DFT results

SrLaMnN<sub>4</sub> [P2<sub>1</sub>/m, #11] by r²SCAN → field gradient Vzz (Sr) 5.90 ×10²¹ V/m², field gradient's asymmetry (Sr) 0.90, quadrupole coupling size (Sr) 43.5 MHz, highest NQR line (Sr) 6.75 MHz, field gradient Vzz (La) -11.9 ×10²¹ V/m², field gradient's asymmetry (La) 0.80
C9H12N2O7S [P-1] by r2SCAN+rVV10 → field gradient Vzz (S) 1.75 ×10²¹ V/m², field gradient's asymmetry (S) 0.74, quadrupole coupling size (S) 2.94 MHz, highest NQR line (S) 1.60 MHz